We ran r2SCAN with HSE06 band edges on Co<sub>Cd</sub> in Cd<sub>5</sub>OS<sub>4</sub> (space group I-4m2) (4e site (0, 0, 0.22)) (remark: further charges may be stable) and found that its emission width at 300 K (hole capture at charge 0) is 0.40 eV. We ran r2SCAN+rVV10 on CaYCuTe<sub>3</sub> (space group Cmcm) and found that its electron mass (along a) is 0.30 m_e, its electron mass (along c) is 1.1 m_e and its electron mass (along b) is 1.4 m_e. When UNp<sub>2</sub>TaN<sub>4</sub> (space group P2/m) is calculated with r2SCAN meta-GGA, the nearest neighbours (Ta–N) is 2.20 Å, the nearest neighbours (U–N) is 2.34 Å and the nearest neighbours (Np–N) is 2.42 Å. When BeZnGe2As4 (space group I-42m) is calculated with r2SCAN meta-GGA, the mean Bader charge (Be) is 1.57 e, the mean Bader charge (Zn) is 0.55 e, the mean Bader charge (Ge) is 0.52 e and the mean Bader charge (As) is -0.79 e. We ran r2SCAN+U on V<sub>5</sub>O<sub>12</sub> (space group C2) and found that its elastic constant (C11) is 95.0 GPa, its elastic constant (C12) is 43.5 GPa, its elastic constant (C13) is 29.2 GPa, its elastic constant (C22) is 58.6 GPa, its elastic constant (C23) is 26.4 GPa and its elastic constant (C33) is 96.5 GPa. We ran r2SCAN+SOC on CdZrZn<sub>2</sub> (space group P4/mmm) and found that its theoretical band gap is 0.00 eV. When the (001) face of Sc<sub>3</sub>Cu<sub>4</sub>Ge<sub>4</sub> (space group Immm) (outermost layer Sc, subsurface 2 Cu) is calculated with r2SCAN meta-GGA, the work function is 3.14 eV. We ran DFT-LDA on Sr<sub>4</sub>Te<sub>3</sub>S (space group Pm-3m) (remark: doubtful: it includes the strain energy of another functional's geometry) and found that its energy of mixing from SrS and SrTe in the Fm-3m structure is 71.00 meV/atom. We ran DFT-LDA on ScPb2TaO6 (space group Amm2) and found that its formation energy is -2.68 eV per atom. We ran r2SCAN+rVV10 on platinum silicide (100) on cubic zirconia(111) (remark: this method failed a lab check: work of separation) and found that its work of separation is 1.90 J/m². We ran r2SCAN meta-GGA on Pd<sub>6</sub>CuZn<sub>2</sub> (space group Fmmm) and found that its interband ε2 (0.5 eV) is 27, its interband ε2 (0.75 eV) is 26, its interband ε2 (1 eV) is 26, its interband ε2 (1.25 eV) is 24, its interband ε2 (1.5 eV) is 22 and its interband ε2 (2 eV) is 15. When Er<sub>6</sub>Ni<sub>2</sub>Ga (space group Immm) is calculated with r2SCAN meta-GGA, the elastic constant (C11) is 97.1 GPa, the elastic constant (C12) is 43.4 GPa, the elastic constant (C13) is 58.0 GPa, the elastic constant (C22) is 109 GPa, the elastic constant (C23) is 38.1 GPa and the elastic constant (C33) is 106 GPa. We ran r2SCAN and r2SCAN+rVV10 on BaAu<sub>2</sub>SiSe<sub>3</sub>S (space group P1) (remark: signs depend on the cell's orientation) and found that its ions' part of the Pockels coefficient (r21) is -5.72 pm/V, its ions' part of the Pockels coefficient (r31) is 4.84 pm/V, its ions' part of the Pockels coefficient (r62) is -0.60 pm/V, its ions' part of the Pockels coefficient (r53) is 0.28 pm/V, its ions' part of the Pockels coefficient (r12) is -0.41 pm/V and its ions' part of the Pockels coefficient (r22) is -0.77 pm/V. When a Mg<sub>Hf</sub>-F<sub>i</sub> pair in m-HfO<sub>2</sub> is calculated with HSE06 hybrid DFT (remark: Mg_Hf–F_i(-1) can rearrange into a lower defect; Mg_Hf–F_i can rearrange into a lower defect; the host may rearrange around Mg_Hf(+2); F_i(+1) can rearrange into a lower defect; F_i can rearrange into a lower defect), the binding energy (positive if they attract) (Fermi level at the host's own trapped hole's level) is -0.51 eV. We ran HSE06 with spin–orbit coupling on MgHgCd<sub>2</sub>Se<sub>4</sub> (space group I-42m) and found that its undoped conductivity over relaxation time (a, 900 K) is 0.00050 ×10¹⁸ per Ω m s and its undoped conductivity over relaxation time (c, 900 K) is 0.00049 ×10¹⁸ per Ω m s. We ran r2SCAN meta-GGA on Sr<sub>2</sub>Au<sub>3</sub>Zn<sub>2</sub> (space group Cmcm) and found that its width of hyperbolic range is 0.00 eV and its mean interband ε2 from 800 to 2500 nm is 39. When Rb<sub>4</sub>AuHCl<sub>2</sub> (space group P2/m) is calculated with r2SCAN+rVV10, the electron mass (along b) is 0.44 m_e, the electron mass (at 13° from the normal to the bc plane) is 0.57 m_e and the electron mass (at 13° from c) is 0.76 m_e. We ran HSE06 hybrid DFT on K<sub>3</sub>NaMo<sub>2</sub>O<sub>8</sub> (space group C2/c) and found that its theoretical band gap is 5.98 eV. We ran r2SCAN+U on TlInPuCl6 (space group Pc) and found that its electrons per atom (filled shells, Pu 6d) is 2.2, its electrons per atom (filled shells, Pu 5f) is 4.8, its band centre from the valence band top (filled shells, Pu 5f) is -2.05 eV, its electrons per atom (filled shells, Cl 3p) is 5.3 and its band centre from the valence band top (filled shells, Cl 3p) is -2.00 eV. We ran optPBE-vdW on β-Li<sub>3</sub>Sb (under +3.6% shear between [110] and [001]) and found that its energy relative to the unstrained cell is 3.387 meV/atom and its shear stress is 1.705 GPa. When Rb<sub>2</sub>NaMn<sub>3</sub>F<sub>12</sub> (space group P-1) is calculated with r2SCAN+U, the elastic constant (C24) is -0.7 GPa, the elastic constant (C25) is -4.4 GPa, the elastic constant (C26) is -2.1 GPa, the elastic constant (C34) is -0.6 GPa, the elastic constant (C35) is -5.8 GPa and the elastic constant (C36) is -0.3 GPa. When BiCu<sub>4</sub>O<sub>4</sub> (space group I4/mmm) is calculated with r2SCAN+rVV10, the formation energy is -0.75 eV per atom. We ran r2SCAN+rVV10 on NaCa<sub>2</sub>AcS<sub>4</sub> (space group P2/m) and found that its nearest neighbours (Ca–S) is 2.83 Å, its nearest neighbours (Na–S) is 2.91 Å and its nearest neighbours (Ac–S) is 2.94 Å. We ran r2SCAN+rVV10 on Bi<sub>2</sub>GeO<sub>5</sub> (space group Cmc2<sub>1</sub>) and found that its density is 8.26 g/cm³, its energy above competing phases is -1 meV/atom and its cohesive energy is 4.52 eV/atom.